Computed values

According to r²SCAN, FHMg in Pmn21 has a nearest-neighbour bond length d(Mg–H) of 1.94 angstrom and a nearest-neighbour bond length d(Mg–F) of 1.98 angstrom.
At the r²SCAN level, strontium nitride in Ia-3 shows a nearest-neighbour bond length d(Sr–N) of 2.62 angstrom.
At the r²SCAN level, Y12Co5Al in Immm shows a nearest-neighbour Co–Co distance of 2.15 angstrom, a nearest-neighbour bond length d(Y–Co) of 2.79 angstrom and a nearest-neighbour bond length d(Y–Al) of 3.35 angstrom.
According to r²SCAN, Au2InLa3 in P4/mmm has a nearest-neighbour bond length d(La–Au) of 3.26 angstrom and a nearest-neighbour bond length d(La–In) of 3.43 angstrom.
According to r2SCAN+rVV10, YMnB in P4/nmm has a nearest-neighbour bond length d(Mn–B) of 2.11 angstrom and a nearest-neighbour bond length d(Y–B) of 2.81 angstrom.
According to r²SCAN, MgIrSn in P4/nmm has a nearest-neighbour bond length d(Ir–Sn) of 2.72 angstrom and a nearest-neighbour bond length d(Mg–Ir) of 2.75 angstrom.
At the r²SCAN level, Mn3Pt2Rh3 in Cmmm shows a nearest-neighbour bond length d(Mn–Rh) of 2.66 angstrom, a nearest-neighbour bond length d(Mn–Pt) of 2.70 angstrom and a nearest-neighbour bond length d(Rh–Pt) of 2.70 angstrom.
According to r2SCAN+rVV10, Cs2NaYCl6 in Fm-3m has a nearest-neighbour bond length d(Y–Cl) of 2.62 angstrom, a nearest-neighbour bond length d(Na–Cl) of 2.70 angstrom and a nearest-neighbour bond length d(Cs–Cl) of 3.76 angstrom.
At the r²SCAN level, B6Pr2Re3 in C2/c shows a nearest-neighbour B–B distance of 1.81 angstrom, a nearest-neighbour bond length d(Re–B) of 2.12 angstrom and a nearest-neighbour bond length d(Pr–B) of 2.76 angstrom.
According to r2SCAN+rVV10, AgI2Cl4 in Imm2 has a nearest-neighbour bond length d(I–Cl) of 2.47 angstrom and a nearest-neighbour bond length d(Ag–Cl) of 2.48 angstrom.
At the r²SCAN level, CePbPdS3 in P21/m shows a nearest-neighbour bond length d(Pd–S) of 2.31 angstrom, a nearest-neighbour bond length d(Ce–S) of 2.76 angstrom and a nearest-neighbour bond length d(Pb–S) of 2.93 angstrom.
At the r²SCAN level, Al4Ni3Pt2 in C2/m shows a nearest-neighbour Ni–Ni distance of 2.47 angstrom, a nearest-neighbour bond length d(Ni–Al) of 2.48 angstrom and a nearest-neighbour bond length d(Pt–Al) of 2.54 angstrom.
According to r2SCAN+rVV10, DyK3Se6Tb2 in C2/m has a nearest-neighbour bond length d(Dy–Se) of 2.87 angstrom, a nearest-neighbour bond length d(Tb–Se) of 2.88 angstrom and a nearest-neighbour bond length d(K–Se) of 3.26 angstrom.
According to r²SCAN, Co3Fe2Pt3 in Pmmm has a nearest-neighbour bond length d(Co–Pt) of 2.58 angstrom and a nearest-neighbour bond length d(Fe–Co) of 2.58 angstrom.
According to r²SCAN, Ga5LaRu2 in Immm has a nearest-neighbour bond length d(Ru–Ga) of 2.39 angstrom and a nearest-neighbour bond length d(La–Ga) of 3.33 angstrom.
At the r2SCAN+rVV10 level, Ba6PPt2 in C2/m shows a nearest-neighbour bond length d(Ba–Pt) of 3.10 angstrom and a nearest-neighbour bond length d(Ba–P) of 3.15 angstrom.
According to r2SCAN+rVV10, CuIrTe4 in C2/m has a nearest-neighbour bond length d(Cu–Te) of 2.56 angstrom and a nearest-neighbour bond length d(Ir–Te) of 2.62 angstrom.
According to r2SCAN+rVV10, Cs2PaS4Tl in P2/m has a nearest-neighbour bond length d(Pa–S) of 2.55 angstrom, a nearest-neighbour bond length d(Tl–S) of 3.12 angstrom and a nearest-neighbour bond length d(Cs–S) of 3.36 angstrom.
At the r²SCAN level, CuLaRhZn in R3m shows a nearest-neighbour bond length d(Rh–Zn) of 2.52 angstrom, a nearest-neighbour bond length d(Cu–Zn) of 2.54 angstrom and a nearest-neighbour bond length d(La–Cu) of 2.90 angstrom.
At the r2SCAN+U level, Bi2MnIrO8 in Cmmm shows a nearest-neighbour bond length d(Ir–O) of 1.90 angstrom, a nearest-neighbour bond length d(Mn–O) of 1.93 angstrom and a nearest-neighbour bond length d(Bi–O) of 2.18 angstrom.
At the r²SCAN level, K2BaYF8 in I-4m2 shows a nearest-neighbour bond length d(Y–F) of 2.29 angstrom, a nearest-neighbour bond length d(Ba–F) of 2.65 angstrom and a nearest-neighbour bond length d(K–F) of 2.68 angstrom.
According to r²SCAN, OSc2TiZn in P4/mmm has a nearest-neighbour bond length d(Ti–O) of 2.08 angstrom, a nearest-neighbour bond length d(Sc–O) of 2.16 angstrom and a nearest-neighbour bond length d(Sc–Zn) of 3.00 angstrom.
According to r²SCAN, As4Pd3SnSr2 in P-4m2 has a nearest-neighbour bond length d(Pd–As) of 2.50 angstrom, a nearest-neighbour bond length d(Sn–As) of 2.76 angstrom and a nearest-neighbour bond length d(Sr–As) of 3.32 angstrom.
At the r²SCAN level, GaMg2Rh2 in P4/mbm shows a nearest-neighbour bond length d(Rh–Ga) of 2.43 angstrom and a nearest-neighbour bond length d(Mg–Rh) of 2.67 angstrom.